crystal, space group, functional, result
monoclinic Li₂Ga₇, Cm, DFT-HSE06, computed bandgap energy 0.3 eV
tetragonal Rb₂VBr₂Cl₄, I4/mmm, r2SCAN+U+rVV10, convex hull distance ΔE_hull 14 meV atom⁻¹; density 3.47 g/cm^3